DFT results

glassy La₀.₄O₀.₆, As_{La}, mean over sites, Fermi level at the valence band's top, against black As and double hcp La
functional: DFT-r2SCAN
remark: the same calculation in HSE06 failed its lab check; a learned potential made the glass
formation energy (charge +2): 1.92 eV
formation energy (charge +1): 4.39 eV
formation energy (charge 0): 4.84 eV
formation energy (charge -1): 7.86 eV

β-Ga₂O₃, Vac_{O}⁰ (on the site with bonds of Ga 1.87, Ga 2.01, Ga 2.08, Ga 2.08 Å), net charge 0
functional: DFT-HSE06
remark: this method missed its lab check
formation energy (against half a free O2 molecule): 4.91 eV

glassy La₀.₁₈₁₈Si₀.₁₈₁₈O₀.₆₃₆₄, Si_{O}, mean over sites, Fermi level at the valence band's top, against Si and O2 molecules
functional: DFT-r2SCAN
remark: the same calculation in HSE06 failed its lab check; a learned potential made the glass
formation energy (charge +2): 1.32 eV
formation energy (charge +1): 4.51 eV
formation energy (charge 0): 7.31 eV
formation energy (charge -1): 11.25 eV
formation energy (charge -2): 14.76 eV